Simulation summary

TiCrSe2 (P-31m, No. 162) by HSE (remark: doubtful; another spin order may be lower) => total spin moment 2.51 μB/formula unit
3C-SrIrO3 by r²SCAN => total spin moment 0.99 μB/formula unit